With PW91, we obtain for Zr2CTl in P63/mmc a unit cell volume of 150.4 Å³ and a number of atoms in the cell of 8.

With optB88-vdW, we obtain for FeOCl in #59 (remark: not the ground state) a unit cell volume of 97.59 Å³, a number of atoms in the cell of 6 and a volume per atom of 16.27 Å³.

With GGA-PBEsol, we obtain for B20 NiSi a volume of the conventional unit cell of 89.20 Å³ and a number of atoms in the cell of 8.

With SevenNet-0 (machine-learned potential), we obtain for cubic KSnI₃ a volume of the conventional unit cell (Z = 1) of 240.8 Å³.

With r2SCAN+rVV10, we obtain for Mn₂VS₄ in #62 a unit cell volume (28 atoms) of 539.3 Å³.

With PET-MAD-S 1.6 (machine-learned potential), we obtain for HfSn2GeO8 in Pmmm a unit cell volume (12 atoms) of 139.0 Å³.

With r²SCAN, we obtain for Ti₄Fe₄Si₇ in #139 a unit-cell volume of 775.2 Å³ and a number of formula units Z of 4.

With r2SCAN+U, we obtain for SrMn7O8 in P21 a unit cell volume (32 atoms) of 443.5 Å³.

With PET-OMat-S (machine-learned potential), we obtain for Ru₄Pt in #164 a volume of the unit cell (Z = 2) of 141.5 Å³.

Calculations on ZnC2H6 in P21/c with r2SCAN+rVV10 yield a unit-cell volume (Z = 2) of 165.4 Å³.

Calculations on Ti₂Nb₄Ge₅ in #72 with r²SCAN yield a volume of the unit cell of 711.5 Å³ and a number of formula units Z of 4.

Calculations on As in P-3m1 with r²SCAN yield a unit cell volume (2 atoms) of 54.88 Å³ and a volume per atom of 27.44 Å³.

Calculations on Au₃Zn₂Sn₂ in #12 with r²SCAN yield a unit-cell volume (Z = 2) of 285.5 Å³ and a volume per atom of 20.39 Å³.

Calculations on Sr₂Ag₃InGe₄ in #115 with r²SCAN yield a unit cell volume (10 atoms) of 223.6 Å³.

Calculations on BeO in #136 with r2SCAN+rVV10 yield a unit cell volume (8 atoms) of 56.89 Å³.

With MACE-MPA-0 (machine-learned potential), we obtain for Sc2AlN3 in C2/c a unit-cell volume (Z = 4) of 252.8 Å³.

With r²SCAN, we obtain for NbCoMo4 in Cmm2 (remark: doubtful: a missing or small moment may come from starting with too little spin, or none) a unit cell volume of 180.7 Å³ and a number of atoms in the cell of 12.

Calculations on MgCd₃Zr₄Bi₄ in #38 with r2SCAN-L yield a unit-cell volume (24 atoms) of 607.6 Å³.

Calculations on Sr₂CuO₂Br in #166 with MACE-MPA-0 (machine-learned potential) yield a unit-cell volume (hexagonal axes, Z = 3) of 409.5 Å³ and a volume per atom of 22.75 Å³.

With SCAN, we obtain for Al₃NSb₂ in #156 a conventional cell volume of 134.1 Å³, a number of formula units Z of 1 and a volume per atom of 22.35 Å³.

With r2SCAN+U, we obtain for Cs₃MnO₃ in #2 a volume of the conventional unit cell (14 atoms) of 331.8 Å³.

With MACE-MPA-0 (machine-learned potential), we obtain for BaSrZrTaO₆ in #216 a unit cell volume (40 atoms) of 575.4 Å³ and a volume per atom of 14.38 Å³.

With r²SCAN, we obtain for NaCl-type ScS a cell volume of 141.3 Å³, a number of atoms in the cell of 8 and a volume per atom of 17.66 Å³.

Calculations on Au₃Ag₂In in #187 with HSE yield a volume of the conventional unit cell (6 atoms) of 111.2 Å³ and a volume per atom of 18.54 Å³.

Calculations on KV4O10 in Cmcm with BEEF-vdW yield a cell volume V (60 atoms) of 861.6 Å³.

With r²SCAN, we obtain for Cr₂RuPt in #47 a unit-cell volume of 51.68 Å³, a number of atoms in the cell of 4 and a volume per atom of 12.92 Å³.

Calculations on Cu₂PSe₄ in #121 with GGA-PBEsol yield a unit cell volume of 302.0 Å³ and a number of formula units Z of 2.

Calculations on ordered In₀.₂Ga₀.₈Sb in #119 with PET-OMat-S (machine-learned potential) yield a volume of the unit cell (20 atoms) of 625.4 Å³ and a volume per atom of 31.27 Å³.

Calculations on Ce₂S₂Te in #139 with GGA-PBEsol yield a unit cell volume (10 atoms) of 264.7 Å³ and a volume per atom of 26.47 Å³.

Calculations on InAlTe2 in Cm with HSE yield a volume of the unit cell of 522.1 Å³, a number of formula units Z of 4 and a volume per atom of 32.63 Å³.

Calculations on HfCrN2 in P-6 with r²SCAN (remark: not the ground state; doubtful) yield a unit-cell volume of 127.2 Å³ and a number of atoms in the cell of 12.

Calculations on In₂GaAlAs₄ in #115 with GGA-PBEsol yield a conventional cell volume of 202.9 Å³ and a number of formula units Z of 1.